Crystal, Symmetry, Functional, Atomic volume [Å3/atom]
Pd1 Pt3, No. 65, r²SCAN, 15.2